Task: estimate the r²SCAN result for MgZr2Cu3 (P-3m1, trigonal).
Answer: energy above the convex hull 35 meV/atom, cohesive energy 4.27 eV atom⁻¹, N(E_F) 0.53 per eV per atom, bare Sommerfeld coefficient 7.50 mJ/(mol K²) and ρ 6.66 g/cm3

Task: estimate the r²SCAN result for Ca3Pd6PtB2 (R-3m, rhombohedral).
Answer: energy above the convex hull 28 meV/atom, cohesive energy 4.77 eV atom⁻¹, N(E_F) 0.18 per eV per atom, bare Sommerfeld coefficient 5.0 mJ/(mol K²), ρ 8.18 g/cm3 and formation energy E_f calculated with spin–orbit coupling (SOC) -0.686 eV atom⁻¹

Task: estimate the r²SCAN result for Ti4Al2CN (P-3m1).
Answer: energy above the convex hull 4 meV/atom, cohesive energy 5.83 eV atom⁻¹, N(E_F) 0.51 per eV per atom, bare Sommerfeld coefficient 9.68 mJ/(mol K²) and ρ 4.19 g/cm3
As measured, Ti2AlC0.5N0.5 (alloy, 211 MAX phase, P63/mmc) has a density of 4.2 g/cm³. As measured, Ti2AlC0.5N0.5 (alloy, MAX phase, P63/mmc) has a Sommerfeld coefficient of 6 mJ/(mol K²) (low-temperature heat capacity).

Task: estimate the r²SCAN+rVV10 result for Sn3Sb2As (I4/mmm, tetragonal).
Answer: energy above the convex hull 29 meV/atom, cohesive energy 3.19 eV atom⁻¹, N(E_F) 0.36 per eV per atom, bare Sommerfeld coefficient 5.04 mJ/(mol K²), ρ 6.95 g/cm3 and formation energy E_f calculated with spin–orbit coupling (SOC) -0.009 eV atom⁻¹

Task: estimate the r²SCAN+rVV10 result for SrLaTeSe (R3m, rhombohedral).
Answer: energy above the convex hull 79 meV/atom, cohesive energy 4.92 eV atom⁻¹, N(E_F) 0.48 per eV per atom, bare Sommerfeld coefficient 4.48 mJ/(mol K²), ρ 5.64 g/cm3 and formation energy E_f calculated with spin–orbit coupling (SOC) -2.074 eV atom⁻¹

Q: What does r²SCAN give for La2Rh3PdSb4 (P-4m2)?
A: The energy above the convex hull is 11 meV/atom, the cohesive energy is 4.80 eV atom⁻¹, the N(E_F) is 0.58 per eV per atom, the bare Sommerfeld coefficient is 13.7 mJ/(mol K²), the ρ is 8.89 g/cm3 and the formation energy E_f calculated with spin–orbit coupling (SOC) is -0.950 eV atom⁻¹.

Q: What does r²SCAN give for SrIr6SiAs3 (P-6m2, hexagonal)?
A: The energy above the convex hull is 64 meV/atom, the cohesive energy is 5.75 eV atom⁻¹, the N(E_F) is 0.39 per eV per atom, the bare Sommerfeld coefficient is 10.0 mJ/(mol K²), the ρ is 14.32 g/cm3 and the formation energy E_f calculated with spin–orbit coupling (SOC) is -0.464 eV atom⁻¹.

Q: What does r²SCAN give for Zr2Rh3Ge (P6_3/mmc, hexagonal)?
A: The energy above the convex hull is 99 meV/atom, the cohesive energy is 6.10 eV atom⁻¹, the N(E_F) is 0.60 per eV per atom, the bare Sommerfeld coefficient is 8.40 mJ/(mol K²) and the ρ is 9.59 g/cm3.

Task: estimate the r²SCAN result for YRu4Si2 (P42/mnm).
Answer: energy above the convex hull 53 meV/atom, cohesive energy 6.16 eV atom⁻¹, N(E_F) 0.76 per eV per atom, bare Sommerfeld coefficient 12.60 mJ/(mol K²) and ρ 8.51 g/cm3

Q: What does r²SCAN+rVV10 give for BiP (C2/m, monoclinic)?
A: The energy above the convex hull is 80 meV/atom, the cohesive energy is 2.97 eV atom⁻¹, the N(E_F) is 0.22 per eV per atom, the bare Sommerfeld coefficient is 1.02 mJ/(mol K²), the ρ is 6.90 g/cm3 and the formation energy E_f calculated with spin–orbit coupling (SOC) is 0.095 eV atom⁻¹.

Q: What does r²SCAN give for Ba2Sr3In6 (P-6m2, hexagonal)?
A: The energy above the convex hull is 65 meV/atom, the cohesive energy is 2.69 eV atom⁻¹, the N(E_F) is 0.52 per eV per atom, the bare Sommerfeld coefficient is 13.4 mJ/(mol K²) and the ρ is 5.34 g/cm3.

Q: What does r²SCAN+rVV10 give for Y4Sb2PSe (P2/m, monoclinic)?
A: The energy above the convex hull is 43 meV/atom, the cohesive energy is 5.35 eV atom⁻¹, the N(E_F) is 0.23 per eV per atom, the bare Sommerfeld coefficient is 4.40 mJ/(mol K²), the ρ is 5.61 g/cm3 and the formation energy E_f calculated with spin–orbit coupling (SOC) is -1.695 eV atom⁻¹.

Q: What does r²SCAN give for La3B2N3 (P2/m, monoclinic)?
A: The energy above the convex hull is 30 meV/atom, the cohesive energy is 6.14 eV atom⁻¹, the N(E_F) is 0.20 per eV per atom, the bare Sommerfeld coefficient is 3.84 mJ/(mol K²) and the ρ is 6.31 g/cm3.

Q: What does r²SCAN give for Ni4PdCu (C2/m, monoclinic)?
A: The energy above the convex hull is 91 meV/atom, the cohesive energy is 4.38 eV atom⁻¹, the N(E_F) is 1.20 per eV per atom, the bare Sommerfeld coefficient is 16.92 mJ/(mol K²) and the ρ is 9.75 g/cm3.

Task: estimate the r²SCAN result for CaLa2Zn9 (R-3m, rhombohedral).
Answer: energy above the convex hull 77 meV/atom, cohesive energy 2.22 eV atom⁻¹, N(E_F) 0.53 per eV per atom, bare Sommerfeld coefficient 15.1 mJ/(mol K²) and ρ 6.54 g/cm3

Q: What does r²SCAN+rVV10 give for La4IrPTe2 (P2/m, monoclinic)?
A: The energy above the convex hull is 35 meV/atom, the cohesive energy is 5.71 eV atom⁻¹, the N(E_F) is 0.74 per eV per atom, the bare Sommerfeld coefficient is 13.92 mJ/(mol K²), the ρ is 7.02 g/cm3 and the formation energy E_f calculated with spin–orbit coupling (SOC) is -1.568 eV atom⁻¹.

Q: What does r²SCAN give for Sr3Mg7Ge4 (C2/m, monoclinic)?
A: The energy above the convex hull is 43 meV/atom, the cohesive energy is 2.79 eV atom⁻¹, the N(E_F) is 0.28 per eV per atom, the bare Sommerfeld coefficient is 9.2 mJ/(mol K²) and the ρ is 3.55 g/cm3.

Q: What does r²SCAN+rVV10 give for La7SbBr12 (R-3, rhombohedral)?
A: The energy above the convex hull is 70 meV/atom, the cohesive energy is 4.47 eV atom⁻¹, the N(E_F) is 0.37 per eV per atom, the bare Sommerfeld coefficient is 17.4 mJ/(mol K²), the ρ is 4.84 g/cm3 and the formation energy E_f calculated with spin–orbit coupling (SOC) is -1.959 eV atom⁻¹.

Q: What does r²SCAN give for CoIr2 (Cmcm, orthorhombic)?
A: The energy above the convex hull is 33 meV/atom, the cohesive energy is 6.29 eV atom⁻¹, the N(E_F) is 0.78 per eV per atom, the bare Sommerfeld coefficient is 5.49 mJ/(mol K²), the ρ is 18.53 g/cm3 and the formation energy E_f calculated with spin–orbit coupling (SOC) is 0.026 eV atom⁻¹.

Task: estimate the r²SCAN result for Rh2AuIn2 (P4/mbm, tetragonal).
Answer: energy above the convex hull 95 meV/atom, cohesive energy 4.14 eV atom⁻¹, N(E_F) 0.39 per eV per atom, bare Sommerfeld coefficient 4.55 mJ/(mol K²), ρ 11.97 g/cm3 and formation energy E_f calculated with spin–orbit coupling (SOC) -0.314 eV atom⁻¹

Task: estimate the r²SCAN result for YMn2AsN (Cmcm, orthorhombic).
Answer: energy above the convex hull 41 meV/atom, cohesive energy 4.63 eV atom⁻¹, N(E_F) 0.40 per eV per atom, bare Sommerfeld coefficient 4.75 mJ/(mol K²) and ρ 6.35 g/cm3

Task: estimate the r²SCAN+rVV10 result for Bi2Te (I4_1/amd, tetragonal).
Answer: energy above the convex hull 101 meV/atom, cohesive energy 2.59 eV atom⁻¹, N(E_F) 0.29 per eV per atom, bare Sommerfeld coefficient 2.07 mJ/(mol K²), ρ 8.69 g/cm3 and formation energy E_f calculated with spin–orbit coupling (SOC) -0.017 eV atom⁻¹

Task: estimate the r²SCAN result for La2In3Al (Fmmm).
Answer: energy above the convex hull 27 meV/atom, cohesive energy 3.72 eV atom⁻¹, N(E_F) 0.49 per eV per atom, bare Sommerfeld coefficient 6.90 mJ/(mol K²) and ρ 6.55 g/cm3

Q: What does r²SCAN give for SrRhZnSi2 (I-4m2)?
A: The energy above the convex hull is 97 meV/atom, the cohesive energy is 4.18 eV atom⁻¹, the N(E_F) is 0.52 per eV per atom, the bare Sommerfeld coefficient is 6.10 mJ/(mol K²) and the ρ is 5.74 g/cm3.